First-principles data

r2SCAN run on tetragonal CaMg₁₄ZnO₁₆ (space group P4/mmm) finished: E_hull = 42 meV/atom, cohesive energy Ec = 5.14 eV/atom, crystallographic density Dx = 3.77 g/cm3
r2SCAN run on orthorhombic BaAg₂Au₃ (space group Cmcm) finished: plasma energy = 3.78 eV, root-mean-square Fermi velocity = 6.20 ×10⁵ m/s, ρ0λ product = 23.1 ×10⁻¹⁶ Ω m², min. plasma freq. = 3.25 eV, highest plasma frequency ωp in any direction = 4.42 eV, electrical resistivity times electron mean free path (ρ·λ) for transport along the best axis = 18.6 ×10⁻¹⁶ Ω m²
r2SCAN run on LaY2Pd2 (space group P4/mbm) finished: zz component of the Pd electric-field-gradient tensor in its principal axis system = -6.85 ×10²¹ V/m², ηQ(Pd) = 0.86, absolute value of the nuclear quadrupole coupling constant of palladium = 109 MHz, highest NQR transition frequency for Pd = 29.6 MHz
PBEsol run on Ti2CSn (space group R-3m) finished: density of states N(E) averaged over approximately EF ± 0.2 eV = 0.587 states/eV per atom, Fermi-surface average of vF = 3.922 10⁵ m/s, unscreened plasma energy averaged over polarisation directions = 4.454 eV, unscreened plasma energy in the basal plane = 4.864 eV, Drude ħω_p (c-axis component) = 3.493 eV, product of resistivity and electron mean free path, averaged over directions = 11.98 10⁻¹⁶ Ω m²
r2SCAN+rVV10 run on monoclinic Cs₂Er₂NpSe₆ (space group C2/m) (remark: 4f levels left out) finished: E_hull = 0.0 meV/atom, crystallographic density Dx = 5.84 g/cm3, total moment (4f moments not included) = 0.00 μB per formula unit
r2SCAN+rVV10 run on Fm-3m LiF(100) on F-43m GaAs(100) finished: work of separation per unit area = 0.344 J/m2, shortest distance across the interface = 2.24 Å, interface dipole Δ = -1.42 eV
optB88-vdW run on trigonal Nb₂W₃Mo₄ (space group P3̄m1) (remark: doubtful: it includes the strain energy of another functional's geometry) finished: formation energy from the elements = -0.09 eV/atom
HSE06 run on Tl3AgI5 (space group P-62c) finished: theoretical band gap = 1.49 eV